{"compound": "orthorhombic ordered InAs₀.₂₅P₀.₇₅", "space_group": "#38", "system": "substitutional N on the P site, site 4d at 0 0.25 0.62, in the growth that favours it most", "method": "r2SCAN+rVV10 with HSE06 band edges", "formation energy with Fermi level in mid gap [eV]": 1.56}
{"compound": "RbLa(SO4)2", "space_group": "P2/c", "method": "r²SCAN", "hole mass (along b) [m_e]": 13, "hole mass (along c) [m_e]": 14}